Calculated properties

Sr3TcO6 (P21/c) by r2SCAN meta-GGA → μ_0M_s 0.080 T, degree of spin polarisation at the Fermi energy 100 %
U2H2I3Br (P3m1) by r²SCAN+rVV10 → volume 27.2 Å^3/atom
LuAu$_4$ (No. 87), (100) surface, slab thickness = 9.9 Å by DFT-LDA → density of electronic states g(E) within roughly 0.2 eV on either side of the Fermi level 0.384 states/eV per atom
CaScIn$_2$ (No. 123) by r2SCAN meta-GGA → plasma energy 4.45 eV, rms electron group velocity at E$_F$ 6.20 ×10⁵ m/s, ρ$_{0λ}$ product 16.7 ×10⁻¹⁶ Ω m², minimum plasma energy ħω_p 4.29 eV, largest intraband plasma frequency 4.76 eV, ρ × λ (best axis) 13.8 ×10⁻¹⁶ Ω m²
CaPtCu$_2$ (No. 160) by SOGGA → volume 18.4 Å^3/atom
Sn$_2$Te$_3$ (No. 62) by r²SCAN+rVV10 → ⟨V$_{Bader}$⟩(Sn) 27.6 Å^3, ⟨V$_{Bader}$⟩(Te) 38.0 Å^3
NaZnCrCl$_6$ (No. 163) by HSE06 hybrid DFT → highest Cr on-site moment magnitude within atom-centered spheres 2.77 Bohr magnetons
V$_2$Sn$_3$Se$_{10}$ (No. 12), nanosheet, 1L by rVV10 → density of electronic states g(E) within roughly 0.2 eV on either side of the Fermi level 0.410 states/eV per atom, spin polarisation of the electronic states near the Fermi level 59.99 %, maximum atom-resolved spin moment 0.908 Bohr magnetons
ordered Ta$_{0.5}$Nb$_{0.5}$Ni (No. 74) by DFT-LDA (remark: doubtful: it includes the strain energy of another functional's geometry) → ΔE$_f$ -0.19 eV per atom
Ba$_2$BiInSe$_5$ (No. 36) by HSE06 + spin-orbit coupling → S (undoped, τ ∝ 1/DOS, 900 K) -380 uV/K
NbPd$_8$Cu$_2$ (No. 12) by r2SCAN meta-GGA → absolute value of the nuclear quadrupole coupling constant of copper 3.47 MHz, highest Cu NQR frequency 1.94 MHz
C$_8$H$_{11}$ClCuN$_2$O$_3$S (No. 2) by r²SCAN+rVV10 → fully spin-polarised energy range at the top of the valence band 0.07 eV, opposite-spin conduction band edge above the CBM 1.59 eV